DFT results

* AlZr2N (space group R-3m): HSE06 hybrid DFT average volume per atom 16 Å³ per atom
* RhPtO4 (space group Cmmm): r2SCAN meta-GGA average volume per atom 11 Å³ per atom